crystal & system & theory & remark & formation energy with the Fermi level at midgap [eV] \\
\hline
wurtz-stannite Cu$_{2}$CdSiS$_{4}$ & Cd-on-Cu antisite, in the growth that favours it most & r²SCAN with HSE06 band edges & further charges may be stable & 0.75 \\